Calculated properties

| crystal | symmetry | theory | result |
|---|---|---|---|
| Pd4PtCu | P2/m | DFT (r2SCAN) | EFG tensor eigenvalue V_zz for Cu 0.97 ×10²¹ V/m²; EFG asymmetry (Cu) 0.15; Cu quadrupolar coupling magnitude 5.18 MHz; highest NQR transition frequency for Cu 2.60 MHz |
| Cs2KFeCl6 | Fm-3m, No. 225 | r2SCAN+U+rVV10 | EFG tensor eigenvalue V_zz for Cs 0.00 ×10²¹ V/m²; EFG tensor eigenvalue V_zz for K 0.017 ×10²¹ V/m²; EFG asymmetry (K) 0.00; K quadrupolar coupling magnitude 0.025 MHz; highest NQR transition frequency for K 0.012 MHz; EFG tensor eigenvalue V_zz for Fe 0.00 ×10²¹ V/m² |
| SbHSF10 | P21/c | r2SCAN+rVV10 | EFG tensor eigenvalue V_zz for Sb 5.85 ×10²¹ V/m²; EFG asymmetry (Sb) 0.96; Sb quadrupolar coupling magnitude 76.8 MHz; highest NQR transition frequency for Sb 20.4 MHz; EFG tensor eigenvalue V_zz for H 3.75 ×10²¹ V/m²; EFG asymmetry (H) 0.01 |
| NaBaCoF6 | P2_1/c, No. 14 | r2SCAN+U | EFG tensor eigenvalue V_zz for Na -0.64 ×10²¹ V/m²; EFG asymmetry (Na) 0.45; Na quadrupolar coupling magnitude 1.60 MHz; highest NQR transition frequency for Na 0.826 MHz; EFG tensor eigenvalue V_zz for Ba -9.52 ×10²¹ V/m²; EFG asymmetry (Ba) 0.40 |
| Mg2TcO4 | Imm2, No. 44 | DFT (r2SCAN) | EFG tensor eigenvalue V_zz for Tc -11.1 ×10²¹ V/m²; EFG asymmetry (Tc) 0.22; Tc quadrupolar coupling magnitude 34.7 MHz; highest NQR transition frequency for Tc 5.76 MHz |
| BaGe7P12 | R-3 | DFT (r2SCAN) | EFG tensor eigenvalue V_zz for Ba -4.03 ×10²¹ V/m²; EFG asymmetry (Ba) 0.00; Ba quadrupolar coupling magnitude 23.0 MHz; highest NQR transition frequency for Ba 11.5 MHz |
| Cs3Sb2Br3Cl6 | P-3m1 | r2SCAN+rVV10 | EFG tensor eigenvalue V_zz for Sb -5.47 ×10²¹ V/m²; EFG asymmetry (Sb) 0.00; Sb quadrupolar coupling magnitude 71.9 MHz; highest NQR transition frequency for Sb 21.6 MHz; EFG tensor eigenvalue V_zz for Br 25.2 ×10²¹ V/m²; EFG asymmetry (Br) 0.07 |
| BaCaMgSb2 | Cmc2_1, No. 36 | r2SCAN+rVV10 | EFG tensor eigenvalue V_zz for Ba 3.49 ×10²¹ V/m²; EFG asymmetry (Ba) 0.87; Ba quadrupolar coupling magnitude 19.9 MHz; highest NQR transition frequency for Ba 11.1 MHz; EFG tensor eigenvalue V_zz for Ca 1.39 ×10²¹ V/m²; EFG asymmetry (Ca) 0.17 |
| Cs2RbHgCl5 | Cmc2_1, No. 36 | r2SCAN+rVV10 | EFG tensor eigenvalue V_zz for Rb 5.09 ×10²¹ V/m²; EFG asymmetry (Rb) 0.36; Rb quadrupolar coupling magnitude 16.4 MHz; highest NQR transition frequency for Rb 8.39 MHz |
| Fr2RbEuCl6 | R-3m, No. 166 | r2SCAN+rVV10 | EFG tensor eigenvalue V_zz for Cl 2.78 ×10²¹ V/m²; EFG asymmetry (Cl) 0.07; Cl quadrupolar coupling magnitude 5.49 MHz; highest NQR transition frequency for Cl 2.75 MHz |
| Li4Sc3NpSe8 | R-3m | DFT (r2SCAN) | EFG tensor eigenvalue V_zz for Sc 0.48 ×10²¹ V/m²; EFG asymmetry (Sc) 0.98; Sc quadrupolar coupling magnitude 2.54 MHz; highest NQR transition frequency for Sc 0.487 MHz |
| MgSc2F8 | C2/m, No. 12 | DFT (r2SCAN) | EFG tensor eigenvalue V_zz for Mg -1.95 ×10²¹ V/m²; EFG asymmetry (Mg) 0.71; Mg quadrupolar coupling magnitude 9.37 MHz; highest NQR transition frequency for Mg 2.60 MHz; EFG tensor eigenvalue V_zz for Sc -4.67 ×10²¹ V/m²; EFG asymmetry (Sc) 0.47 |
| HfZrSnC | P63mc | DFT (r2SCAN) | EFG tensor eigenvalue V_zz for Hf 9.74 ×10²¹ V/m²; EFG asymmetry (Hf) 0.00; Hf quadrupolar coupling magnitude 794 MHz; highest NQR transition frequency for Hf 170 MHz; EFG tensor eigenvalue V_zz for Zr 3.44 ×10²¹ V/m²; EFG asymmetry (Zr) 0.00 |
| LaNi2In | Pmma | DFT (r2SCAN) | EFG tensor eigenvalue V_zz for La -3.45 ×10²¹ V/m²; EFG asymmetry (La) 0.16; La quadrupolar coupling magnitude 17.2 MHz; highest NQR transition frequency for La 3.67 MHz; EFG tensor eigenvalue V_zz for In 6.23 ×10²¹ V/m²; EFG asymmetry (In) 0.04 |
| TiRhGa2 | Cmcm, No. 63 | DFT (r2SCAN) | EFG tensor eigenvalue V_zz for Ga 3.77 ×10²¹ V/m²; EFG asymmetry (Ga) 0.38; Ga quadrupolar coupling magnitude 15.6 MHz; highest NQR transition frequency for Ga 7.97 MHz |
| Cs2ZnI2Br2 | Ama2 | r2SCAN+rVV10 | EFG tensor eigenvalue V_zz for Zn -0.54 ×10²¹ V/m²; EFG asymmetry (Zn) 0.15; Zn quadrupolar coupling magnitude 1.61 MHz; highest NQR transition frequency for Zn 0.480 MHz; EFG tensor eigenvalue V_zz for I 32.2 ×10²¹ V/m²; EFG asymmetry (I) 0.07 |